Simulation summary

[PBEsol] Y3InN (space group Pm-3m): electron-phonon resistivity at 300 K = 22.7 μΩ·cm